Simulation summary

1. VOI [P2/c, monoclinic]: rVV10 density 5.265 g/cc, nearest-neighbor distance averaged over all atoms 2.226 Å, a 3.575 Å, b 8.751 Å, lattice constant c 5.257 Å, angle β between the conventional lattice vectors a and c 132.0 °
2. LuScIn₂N₄ [R3̄m, rhombohedral]: r2SCAN density 8.349 g/cc, nearest-neighbor distance averaged over all atoms 2.316 Å, a 3.315 Å, lattice constant c 31.69 Å, ⟨d_NN⟩ (Lu site, 6-fold coordination) 2.334 Å
3. HfZrCr₂Mo₂ [Imm2, orthorhombic]: r2SCAN density 9.507 g/cc, nearest-neighbor distance averaged over all atoms 2.725 Å, a 5.150 Å, b 5.259 Å, lattice constant c 7.294 Å, Cr–neighbour distance averaged over the 6 closest atoms 2.586 Å
4. Re₄Al₇Ge [P3₂12, trigonal]: r2SCAN density 9.75 g/cc, E_compound − E_competing phases 32 meV per atom, E_coh 5.24 eV per atom, DOS at the Fermi level 0.68 per eV per atom
5. Gd₃TiO₆ [Ia3̄, cubic]: r²SCAN+U density 7.06 g/cc, E_compound − E_competing phases 80 meV per atom
6. RhNiCd2 [P4/mmm]: r2SCAN density 10.32 g/cc, nearest-neighbor distance averaged over all atoms 2.724 Å, a 4.391 Å, lattice constant c 3.224 Å, ⟨d_NN⟩ (Cd site, 8-fold coordination) 2.724 Å
7. Ag₅CuV₂O₈ [P1, triclinic]: r2SCAN density 6.23 g/cc, E_compound − E_competing phases 21 meV per atom, E_coh 4.43 eV per atom
8. Ba₂Al₂Se₅ [C2/c, monoclinic]: r²SCAN+rVV10 density 4.45 g/cc, E_compound − E_competing phases 30 meV per atom, E_coh 4.52 eV per atom
9. NaCaGd₂Y₃O₅Br₂Cl₄ [Cm, monoclinic]: r2SCAN density 4.30 g/cc, E_compound − E_competing phases 45 meV per atom, E_coh 5.54 eV per atom
10. non-crystalline 33.3Ta₂O₅–40TiO₂–26.7PbO (mol%): r²SCAN+rVV10 (remark: a learned potential made the glass) density 7.02 g/cc
11. AgP [F-43m]: r2SCAN density 5.29 g/cc, E_coh 2.51 eV per atom, DOS at the Fermi level 0.694 per eV per atom
12. Al₂O₃ (aluminum oxide) [P6₃/mmc, hexagonal]: PBEsol density 3.722 g/cc, nearest-neighbor distance averaged over all atoms 1.869 Å, a 3.021 Å, lattice constant c 11.51 Å, average distance from the Al site to the atoms in its nearest-neighbour shell 1.909 Å [measured: density = 3.35 g/cm³ (χ), a = 5.63 Å (χ)]